Computed values

At the DFT (r2SCAN) level, tetragonal Sc5CoCu4 [P4/mmm, no. 123] (remark: metallic, and in good metals electrons carry most of the heat) shows a ratio of bulk to shear moduli (K/G) of 2.08, a longitudinal sound velocity of 5.43 km/s, a shear-wave speed c_s of 2.94 km/s, an average sound speed v_avg of 3.28 km/s, a Debye temperature (Θ_D) of 382 K and a κ_min of 0.96 W/(m·K). According to DFT (r2SCAN), orthorhombic TaW3Mo8 [Cmmm, no. 65] has an interband imaginary permittivity ε″ at 0.5 eV of 34, an interband imaginary permittivity ε″ at 0.75 eV of 25, an interband imaginary permittivity ε″ at 1 eV of 24, an interband imaginary permittivity ε″ at 1.25 eV of 24, an interband imaginary permittivity ε″ at 1.5 eV of 28 and an interband imaginary permittivity ε″ at 2 eV of 28.